LaCrC$_2$ (Amm2)
functional: DFT-PBEsol
total magnetic moment per atom: 0.31 μB/atom

BaMnNiAs$_2$ (I-4m2)
functional: DFT-r2SCAN
total magnetic moment per atom: 0.60 μB/atom

AcFeTh$_2$N$_5$ (I4/mcm)
functional: DFT-r2SCAN
total magnetic moment per atom: 0.00 μB/atom

Ti$_2$CoPt (P2/m)
functional: DFT-r2SCAN
total magnetic moment per atom: 0.07 μB/atom